Calculated properties

Formula; Symmetry; Case; Functional; Remark; Magnetization M [μB per atom]
EuFCl; P4/nmm; -1% uniaxial strain along [001]; PBEsol+SOC; -; 2.32
Ca5Cu2Ir2O12; P1, triclinic; -; DFT-r2SCAN; -; 0.00
La7RuCl12; R-3, rhombohedral; -; r²SCAN+rVV10; -; 0.00
La5AuIn2; Pbam, orthorhombic; -; DFT-r2SCAN; -; 0.00
CsRb2MnO4; I-42m; at 1 GPa; DFT-r2SCAN; -; 0.25
Sr5Ti2N6; C2/c; -; r²SCAN+rVV10; -; 0.00
Fe2Pt7; P-31m, trigonal; -; WC; -; 0.94
Li4C4As; P2_1/m, monoclinic; -; DFT-r2SCAN; -; 0.00
Sc4SnGeN; Cmcm, orthorhombic; -; DFT-r2SCAN; -; 0.10
Pt4Co4Si3Ge; Pm, monoclinic; -; DFT-PBEsol; -; 0.17
V8Ir; I4/mmm, tetragonal; -; DFT-r2SCAN; -; 0.09
Mn4Ge; C2/m, monoclinic; -; DFT-r2SCAN; -; 0.00
NaInCl3; P2_1, monoclinic; -; DFT-r2SCAN; -; 0.00
Mn4SnC2As; P-6m2, hexagonal; -; HSEsol; not the ground state; 1.62
VWO4; Pbcn; -; r²SCAN+U; -; 0.50
ZnNiMoO(PO4)2; Pnma; -; r²SCAN+U; -; 0.00
Cs5CrCl8; Cmmm; -; r²SCAN+U+rVV10; -; 0.21
RuZn; P4/nmm, tetragonal; -; DFT (LDA); -; 0.00
PmTiO3Cl; C2/m; -; DFT-HSE06; 4f moments left out; 0.00
Mn6S4SeTe; Cm; on the lattice of Cd6S4SeTe; DFT (LDA); -; 2.49
Ba3ZnO4; R-3c, rhombohedral; -; DFT-HSE06; -; 0.00
Ba2CrNbO6; Fm-3m; -0.8% uniaxial strain along [111]; r²SCAN+rVV10; not the ground state; 0.30
RbPb2F5; I4/mcm, tetragonal; -; r²SCAN+rVV10; -; 0.00
Na7O2(PO4); Cc, monoclinic; -; DFT-PBEsol; -; 0.00